First-principles data

compound & method & unit cell volume (5 atoms) [Å³] \\
\hline
cubic SnSrO3 & PBE & 69.02 \\